MgZrPdZn (space group F-43m) by WC -> volume of the conventional unit cell 271.8 Å³, number of formula units Z 4, volume per atom 16.99 Å³
Sr2SnHfO6 (space group P4/mmm) by MACE-MPA-0 (machine-learned potential) -> volume of the conventional unit cell (10 atoms) 140.0 Å³, volume per atom 14.00 Å³
Al3P2Sb (space group Imm2) by MACE-MPA-0 (machine-learned potential) -> volume of the conventional unit cell 279.4 Å³, number of atoms in the cell 12, volume per atom 23.29 Å³
Li6SeBr2Cl2 (space group C2/m) by r2SCAN meta-GGA -> volume of the conventional unit cell (Z = 2) 512.2 Å³
CrPd5As (space group P4/mmm) by DFT (PBEsol) (remark: not the ground state) -> volume of the conventional unit cell 105.7 Å³, number of atoms in the cell 7
MgZnCdSe2Te (space group Cm) by r2SCAN meta-GGA -> volume of the conventional unit cell (Z = 4) 672.4 Å³, volume per atom 28.02 Å³
aluminium sulfide (space group C2/m) by r2SCAN meta-GGA -> volume of the conventional unit cell 360.0 Å³, number of formula units Z 4
Ca3Ta2Nb4O12 (space group Pmc21) by r2SCAN meta-GGA -> volume of the conventional unit cell 530.0 Å³, number of atoms in the cell 42
Pr2NiC4 (space group Ibam) by DFT (PBE) -> volume of the conventional unit cell 414.1 Å³, number of formula units Z 4
AgCuAl4 (space group P4/mcc) by vdW-DF-cx -> volume of the conventional unit cell (Z = 2) 196.1 Å³, volume per atom 16.34 Å³
CaFe2Si2 (space group I4/mmm) by DFT (PBE) -> volume of the conventional unit cell (10 atoms) 153.7 Å³, volume per atom 15.37 Å³
MnZnSe2 (space group P3m1) by BLYP -> volume of the conventional unit cell 104.7 Å³, number of formula units Z 1, volume per atom 26.17 Å³